First-principles data

With r²SCAN, we obtain for the tetragonal SrAgSF(102) surface (No. 129) (AgF termination above S) an E$_{SS}$ − E$_V$ (filled surface states) of 0.50 eV and a directionally averaged tensile surface stress of 0.6 N/m.
With r2SCAN with HSE06 band edges, we obtain for the point defect H$_\text{i}$ in orthorhombic K$_2$CdO$_2$ (No. 60) (optimal growth conditions for forming the defect) (remark: further charges may be stable) a formation energy in the +1 charge state with the Fermi level at the valence band maximum of -0.97 eV and a formation energy in the -1 charge state with the Fermi level at the valence band maximum of 4.63 eV.
Calculations on monoclinic Rb$_2$Ho$_2$PaSe$_6$ (No. 12) with r2SCAN+rVV10 yield a m$_e$* at 2° from a of 1.7 m₀, a m$_e$* along b of 1.9 m₀ and a m$_e$* at 2° from the ab-plane normal of 2.9 m₀.
Calculations on Y2CuGe4O12 (P-1) with r²SCAN yield a V/N of 13.2 Å³/atom.
With r²SCAN, we obtain for ZnVTeO6 (C2/c) a computed electronic band gap of 0.77 eV.
With HSE06, we obtain for a nearest-neighbor Ge$_\text{Ga}$–S$_\text{O}$ pair in β-gallium oxide (No. 12) a (+1/+3) level relative to the valence band maximum of 1.13 eV and a (+1/+3) level's depth below the conduction band minimum of 3.05 eV.
With r²SCAN, we obtain for monoclinic BaPt$_2$S$_4$ (No. 11) (evaluated at temperature T = 300 K) a lattice thermal conductivity κ$_L$ of an individual 100 nm crystallite along the a axis of 2.0 W/mK, a lattice thermal conductivity κ$_L$ of an individual 100 nm crystallite along the b axis of 3.4 W/mK and a grain-interior phonon thermal conductivity parallel to c at 100 nm grain size of 1.1 W/mK.
Calculations on Sr2Pd21As6 (Fm-3m) with r²SCAN yield an average Bader volume of Sr of 16.9 Å³, an average Bader volume of Pd of 17.6 Å³ and an average Bader volume of As of 13.4 Å³.